First-principles data

[r²SCAN+rVV10] BaBiF5 [P21/c]: ρ = 6.58 g cm⁻³, energy above the lowest-energy combination of other phases = 29 meV/atom, cohesive energy = 4.67 eV/atom
[DFT-r2SCAN] Al₆N₂P₃As [P3m1, no. 156]: ρ = 2.884 g cm⁻³, ⟨dNN⟩ = 2.134 Å, lattice parameter a = 3.638 Å, length of lattice vector c = 17.97 Å, mean radius of the first coordination shell around the aluminum site = 2.216 Å
[r²SCAN+rVV10] Ag₂TiS₃ [P31m, no. 157]: ρ = 5.08 g cm⁻³, energy above the lowest-energy combination of other phases = 41 meV/atom, cohesive energy = 4.18 eV/atom
[DFT-r2SCAN] Sc₆Au₅Cd [Cmmm, no. 65]: ρ = 9.59 g cm⁻³, energy above the lowest-energy combination of other phases = 4 meV/atom, cohesive energy = 4.30 eV/atom, density of states at the Fermi energy = 0.60 per eV per atom
[r²SCAN+D3(BJ)] Ag₂HfCl₆ [R3̄, no. 148]: ρ = 4.693 g cm⁻³, ⟨dNN⟩ = 2.476 Å, lattice parameter a = 6.567 Å, length of lattice vector c = 17.25 Å, avg. NN distance at the Hf site (6 neighbors) = 2.445 Å
[r²SCAN+rVV10] a-(HfO₂)₀.₇₅₈(La₂O₃)₀.₁₈(Al₂O₃)₀.₀₆₂ (remark: a learned potential made the glass): mass density = 7.876 g cm⁻³, E-modulus = 119.454 GPa, mean cationic coordination number ⟨CN⟩ = 6.372, average bond length = 2.211 Å, formation energy per atom = -3.705 eV/atom
[r²SCAN+D3] Hf₁₈Te₁₇ [P4mm, no. 99]: ρ = 10.07 g cm⁻³, energy above the lowest-energy combination of other phases = 53 meV/atom, density of states at the Fermi energy = 0.72 per eV per atom
[r²SCAN+rVV10] a-In₁₈Ge₁₀Se₇₂ (at.%) (remark: a learned potential made the glass): mass density = 4.830 g cm⁻³, E-modulus = 21.193 GPa, mean coordination = 2.907, average bond length = 2.544 Å, formation energy per atom = -0.288 eV/atom